First-principles data

Al$_7$GaSb$_8$ [Pmm2] was studied in PBEsol, where its conventional cell volume equals 468.0 Å³ and its number of formula units Z equals 1.
Within PBEsol, ordered ZnS$_{0.5}$Te$_{0.5}$ [P-4m2] is found to have a conventional cell volume (4 atoms) of 93.37 Å³.